| Compound | Symmetry | System | Method | Remark | Result |
|---|---|---|---|---|---|
| plutonium(IV) oxide (PuO2) | Fm-3m, #225 | (331)-oriented surface, top layer O, then Pu | DFT (r2SCAN) | - | sphere-integrated magnetisation of the outermost plutonium atoms 3.51 Bohr magnetons |
| La4MnSe7 | Cm | (010) surface, ending in La4MnSe7 over La4MnSe7 | r²SCAN+rVV10 | - | sphere-integrated magnetisation of the outermost manganese atoms 4.27 Bohr magnetons |
| barium manganate(V) (Ba3Mn2O8) | R-3m, #166 | (0001)-oriented surface, top layer Ba, then 3 O | r²SCAN+U | - | sphere-integrated magnetisation of the outermost manganese atoms 1.54 Bohr magnetons |
| Co6Si2B | P-62m | (0001) surface, ending in half a plane of Co3B over Co3Si2 | DFT (r2SCAN) | - | sphere-integrated magnetisation of the outermost cobalt atoms 1.63 Bohr magnetons |
| LaCoAsN | P4/nmm, #129 | (101)-oriented surface, top layer AsN, then Co | DFT (r2SCAN) | - | sphere-integrated magnetisation of the outermost cobalt atoms 1.46 Bohr magnetons |
| BaPr2MnS5 | I4/mcm, #140 | (001)-oriented surface, top layer half a plane of BaMn, then 2 S | DFT (r2SCAN) | 4f moments left out | sphere-integrated magnetisation of the outermost manganese atoms 3.97 Bohr magnetons |
| LaMoO4 | Cmcm | (110) surface, ending in 2 O over Mo | r²SCAN+U | - | sphere-integrated magnetisation of the outermost molybdenum atoms 0.40 Bohr magnetons |
| BaMn2Bi2 | I4/mmm, #139 | (101)-oriented surface, top layer half a plane of Ba, then Mn | r²SCAN+rVV10 | - | sphere-integrated magnetisation of the outermost manganese atoms 4.25 Bohr magnetons |
| manganese aluminum germanide (MnAlGe) | Pnma, #62 | (013)-oriented surface, top layer MnAlGe, then MnAlGe | DFT (r2SCAN) | - | sphere-integrated magnetisation of the outermost manganese atoms 3.60 Bohr magnetons |
| ZrMn6GaSn5 | P-6m2, #187 | (0001)-oriented surface, top layer half a plane of Sn, then Sn | DFT (r2SCAN) | - | sphere-integrated magnetisation of the outermost manganese atoms 3.78 Bohr magnetons |
| Gd6MoO12 | R-3, #148 | (11-20)-oriented surface, top layer Gd, then O | DFT (r2SCAN) | - | sphere-integrated magnetisation of the outermost gadolinium atoms 6.74 Bohr magnetons |
| manganese metasilicate (MnSiO3) | Pbcn, #60 | (010)-oriented surface, top layer MnO2, then Mn | r²SCAN+U | - | sphere-integrated magnetisation of the outermost manganese atoms 3.88 Bohr magnetons |